* InAgCa2 [Pmma]: DFT-r2SCAN cell volume (Z = 2) 212.9 Å³
* Hf3S5 [C2/c]: r2SCAN+rVV10 unit-cell volume 1335 Å³, number of formula units Z 8
* RhBaB [P4/nmm]: DFT-PBEsol unit cell volume (6 atoms) 144.2 Å³, volume per atom 24.04 Å³
* V2N [I41/amd]: DFT-r2SCAN conventional cell volume (12 atoms) 127.2 Å³
* SrMn(AsO4)2 [C2/m]: r2SCAN+U unit cell volume 314.9 Å³, number of formula units Z 2, volume per atom 13.12 Å³
* SnGe4S2Se3 [R3m]: DFT (LDA) volume of the unit cell (hexagonal axes, 30 atoms) 635.9 Å³
* TeSe2 [R-3m]: DFT (LDA) unit cell volume (hexagonal axes) 233.2 Å³, number of atoms in the cell 9, volume per atom 25.91 Å³
* LaYNi4Ga2 [P-6m2]: DFT-HSE06 unit-cell volume (8 atoms) 137.5 Å³
* TiRuCu2 [P4/mmm]: DFT-r2SCAN unit cell volume (Z = 1) 51.57 Å³
* AuV2Ge [P1]: DFT-r2SCAN conventional cell volume (Z = 19) 1139 Å³
* Pd3Ni2 [P4/nmm]: DFT-r2SCAN unit cell volume 133.1 Å³, number of atoms in the cell 10, volume per atom 13.31 Å³
* wurtzite-stannite ZnCu2SiSe4: PET-OMat-S (machine-learned potential) volume of the conventional unit cell 348.6 Å³, number of atoms in the cell 16, volume per atom 21.79 Å³